First-principles data

* mercury zinc sulfide HgZn3S4 in P-43m: r2SCAN (remark: doubtful) orientation-averaged phonon thermal conductivity at room temperature for isotopically pure material 4.389 W m-1 K-1